r2SCAN+rVV10 gives lutetium oxide (Lu2O3) (Ia-3) a cohesive energy of 7.46 eV per atom.
r2SCAN predicts that σ-Ta2Al (P42/mnm) has a cohesive energy of 6.80 eV per atom.